DFT results

r2SCAN and HSE06 run on KNaEuNbO5 in P4/nmm finished: highest infrared-active longitudinal optical mode frequency = 849 cm-1
r2SCAN+U and HSE06 run on gaudefroyite (Ca4Mn3O3(BO3)3(CO3)) finished: highest infrared-active longitudinal optical mode frequency = 1529 cm-1
r2SCAN and r2SCAN+rVV10 run on PdSeO3 (palladium selenite) in P2_1/m finished: highest infrared-active longitudinal optical mode frequency = 806 cm-1
r²SCAN run on Ba3SrF8 in I4/mmm finished: highest infrared-active longitudinal optical mode frequency = 351 cm-1
r²SCAN run on ZnHfN2 in I-42d finished: highest infrared-active longitudinal optical mode frequency = 749 cm-1
r²SCAN run on SnO (stannous oxide) in P2_12_12_1 finished: highest infrared-active longitudinal optical mode frequency = 612 cm-1
r²SCAN run on Ca2Mg2GeSi in P4mm finished: highest infrared-active longitudinal optical mode frequency = 323 cm-1
r2SCAN+U and HSE06 run on Cr(SO4)F in C2/c finished: highest infrared-active longitudinal optical mode frequency = 1270 cm-1
r2SCAN and r2SCAN+rVV10 run on Ag2SiTe3 in Cc finished: highest infrared-active longitudinal optical mode frequency = 382 cm-1
r2SCAN+U and HSE06 run on Fe2OF3 in Amm2 finished: highest infrared-active longitudinal optical mode frequency = 708 cm-1